| Crystal | Space group | Theory | Remark | Result | experiment |
|---|---|---|---|---|---|
| BaAgSb(0001)/InP(111)B interface | - | r2SCAN+rVV10 | - | W_sep 1.27 J m⁻²; shortest nearest-neighbor distance across the interface 2.85 Å; dipole-induced potential shift at the interface -2.94 eV | - |
| Mg(0001)/AlN(10−10) interface | - | r2SCAN+rVV10 with HSE06 band edges | - | n-type SBH 2.82 eV | Mg on AlN: Schottky barrier for electrons = 1.64 eV (film, counter-electrode) |
| Nb2Ti3Cr3O16 | No. 1 | r2SCAN+U | - | energy above the hull (EAH) 113 meV atom⁻¹; calculated density 4.44 g/cc | - |
| In2CuGeO6 | No. 14 | DFT-r2SCAN | - | formation energy -1.61 eV/atom | - |
| LuNaP2S6 | No. 2 | DFT-r2SCAN | - | B/G 1.81; longitudinal acoustic velocity 3.74 km s⁻¹; speed of sound (transverse waves) 2.11 km s⁻¹; mean acoustic wave velocity 2.35 km s⁻¹; Debye characteristic temperature 248 K; minimal lattice thermal conductivity (k_min) 0.56 W/m-K | - |
| Al5Ag3 | No. 8 | DFT-r2SCAN | - | C11 154 GPa; C12 89.9 GPa; C13 79.2 GPa; C22 147 GPa; C23 59.6 GPa; C33 154 GPa | - |
| ScAuCaS3 | No. 63 | DFT-r2SCAN | elastically unstable | C44 -12.1 GPa; C55 21.5 GPa; C66 25.7 GPa | - |
| (110) GeTc2O6 surface | No. 136 | DFT-r2SCAN | - | surface IP 6.26 eV | - |